DFT results

Task: estimate the HSE06 result for a disordered solid solution of MgTe₀.₈₉₆Se₀.₁₀₄ (P6₃mc).
Answer: bandgap calculated with spin–orbit coupling (SOC) 3.01 eV and theoretical bandgap bowing coefficient b 1.64 eV

Task: estimate the HSE06 result for a disordered solid solution of Mg₀.₇₅Zn₀.₂₅Se (P6₃mc).
Answer: bandgap calculated with spin–orbit coupling (SOC) 3.23 eV and theoretical bandgap bowing coefficient b 0.27 eV